First-principles data

* hexagonal KAs$_4$O$_6$(N$_3$) in No. 191: r2SCAN C$_v$(50 K) 78 J/(mol K), C$_v$(100 K) 146 J/(mol K), C$_v$(200 K) 217 J/(mol K), C$_v$(298 K) 259 J/(mol K), C$_v$(600 K) 314 J/(mol K), C$_v$(1000 K) 333 J/(mol K)
* orthorhombic Y$_7$RhS$_5$ in No. 63: r2SCAN energy above the ground-state hull 3 meV/atom, atomisation energy per atom 5.67 eV/atom, total density of states (TDOS) at E$_F$ 0.44 per eV per atom, unenhanced Sommerfeld coefficient γ 13.5 mJ/(mol K²), theoretical density 5.03 g/cm³
* Pt2Ge in P4/nmm: r2SCAN energy above the ground-state hull 112 meV/atom, atomisation energy per atom 5.40 eV/atom, total density of states (TDOS) at E$_F$ 0.16 per eV per atom, unenhanced Sommerfeld coefficient γ 1.14 mJ/(mol K²), theoretical density 16.14 g/cm³, SOC-corrected formation energy -0.265 eV/atom
* LaCoZr2N4 in Cmcm: r2SCAN energy above the ground-state hull 0.0 meV/atom, atomisation energy per atom 6.40 eV/atom, total density of states (TDOS) at E$_F$ 0.17 per eV per atom, unenhanced Sommerfeld coefficient γ 3.20 mJ/(mol K²), theoretical density 7.07 g/cm³